Computed values

Calculations on NiAg3 (P4/nmm) with PBEsol yield a volume of the unit cell of 120.5 Å³, a number of formula units Z of 2 and a volume per atom of 15.06 Å³.

With PBE, we obtain for Ga2CO (P3m1) a unit cell volume (4 atoms) of 51.31 Å³.

With r²SCAN, we obtain for the Hf-Zn compound HfZn₂ (P6₃/mmc, No. 194) a conventional cell volume of 99.36 Å³, a number of formula units Z of 2 and a volume per atom of 16.56 Å³.

Calculations on La12Co6Sn (Im-3) with PBEsol yield a volume of the conventional unit cell (38 atoms) of 975.1 Å³ and a volume per atom of 25.66 Å³.

With r²SCAN, we obtain for the Mn-Al compound Mn₅Al₆ (Immm, No. 71) a volume of the conventional unit cell (Z = 2) of 311.8 Å³ and a volume per atom of 14.17 Å³.

Calculations on lithium silver palladium iodide (LiAgPdI₆) (P312, No. 149) with r²SCAN+rVV10 yield a cell volume V of 297.2 Å³ and a number of formula units Z of 1.

Calculations on In₄O₄SSe (Pmmm, No. 47) with PET-MAD-S 1.6 (machine-learned potential) yield a volume of the unit cell of 173.4 Å³, a number of formula units Z of 1 and a volume per atom of 17.34 Å³.

Calculations on the Lu-Ti-Ga compound LuTi₂Ga₄ (I4/mmm, No. 139) with PET-OMAD-S (machine-learned potential) yield a volume of the conventional unit cell of 234.7 Å³ and a number of formula units Z of 2.

With PBEsol+U, we obtain for cesium hexachlorocerate(IV) (Fm3̄m, No. 225) a conventional cell volume (Z = 4) of 1171 Å³.

With r²SCAN+rVV10, we obtain for the Zr-Cr-Zn compound Zr₂CrZn (P4/mmm, No. 123) a unit cell volume of 70.05 Å³ and a number of formula units Z of 1.

Calculations on Bi₂Te₂Se (Cm, No. 8) with r²SCAN+D3(BJ) yield a unit cell volume of 663.5 Å³ and a number of formula units Z of 4.

Calculations on cadmium mercury telluride (CdHgTe₂) (R3m, No. 160) with Stillinger-Weber (force field) yield a unit cell volume (hexagonal axes, 12 atoms) of 406.1 Å³.

With optB88-vdW, we obtain for yttrium gold germanide (YAu₂Ge₂) (I4/mmm, No. 139) a volume of the conventional unit cell (10 atoms) of 205.9 Å³ and a volume per atom of 20.59 Å³.

With revPBE, we obtain for Sr₂TiGeO₆ (Fm3̄m, No. 225) a volume of the unit cell (40 atoms) of 482.2 Å³.

Calculations on scandium niobium oxide (Sc₂NbO₅) (Cmc2₁, No. 36) with PBEsol yield a unit cell volume (Z = 4) of 412.6 Å³.

With r²SCAN+rVV10, we obtain for KNa₂BN₂ (I4/mmm, No. 139) a cell volume of 179.3 Å³, a number of atoms in the cell of 12 and a volume per atom of 14.94 Å³.

Calculations on HfZrGa2 (I-4m2) with r²SCAN (remark: doubtful: the cell may not be fully relaxed) yield a conventional cell volume (16 atoms) of 299.6 Å³.

With PBE, we obtain for tantalum niobium carbide (TaNbC₂) (R3̄m, No. 166) a cell volume V (hexagonal axes) of 133.8 Å³, a number of atoms in the cell of 12 and a volume per atom of 11.15 Å³.

With PBEsol, we obtain for manganese iron silicide (MnFe₂Si₃) (Cmmm, No. 65) a volume of the unit cell of 154.7 Å³ and a number of formula units Z of 2.

Calculations on the Pd-Ni-Cu compound PdNiCu₃ (C2/c, No. 15) with r²SCAN yield a cell volume V (20 atoms) of 239.5 Å³.

Calculations on InGa₂BAs₃P (Cm, No. 8) with HISS yield a volume of the unit cell of 330.0 Å³, a number of formula units Z of 2 and a volume per atom of 20.63 Å³.

Calculations on the V-Sn compound V₃Sn (P4/mmm, No. 123) with HSE06 yield a cell volume V of 59.79 Å³ and a number of formula units Z of 1.

Calculations on the Zr-Pd-Ag compound ZrPdAg (P4/nmm, No. 129) with r²SCAN+SOC yield a cell volume (6 atoms) of 109.4 Å³.

With r²SCAN+rVV10, we obtain for rubidium potassium zinc phosphide (Rb₂K₂ZnP₂) (R3̄m, No. 166) a cell volume V (hexagonal axes) of 748.0 Å³ and a number of atoms in the cell of 21.

Calculations on potassium sodium silver sulfide (KNa₃Ag₈S₆) (Cm, No. 8) with PBEsol yield a cell volume of 729.5 Å³ and a number of atoms in the cell of 36.

Calculations on Al4AsSb3 (Cmmm) with PBEsol yield a conventional cell volume of 329.8 Å³ and a number of atoms in the cell of 16.

With SevenNet-0 (machine-learned potential), we obtain for Li₅FBr₄ (I4/mmm, No. 139) a unit-cell volume of 403.7 Å³ and a number of atoms in the cell of 20.

With GAM, we obtain for TaNb₃C₂N₂ (P3m1, No. 156) a conventional cell volume of 88.94 Å³ and a number of atoms in the cell of 8.

With PBEsol, we obtain for SrSc2O4 (P21/m) a unit cell volume (14 atoms) of 190.2 Å³.

Calculations on the Sr-Cd-Bi compound Sr₂CdBi₂ (Cmc2₁, No. 36) with r²SCAN+SOC yield a unit cell volume of 714.8 Å³ and a number of formula units Z of 4.

Calculations on In2Sn (Fm-3m) with r²SCAN yield a volume of the conventional unit cell of 369.4 Å³ and a number of formula units Z of 4.

Calculations on neodymium platinum silicide (NdPt₂Si₂) (P4/nmm, No. 129) with r²SCAN yield a unit cell volume of 177.8 Å³, a number of formula units Z of 2 and a volume per atom of 17.78 Å³.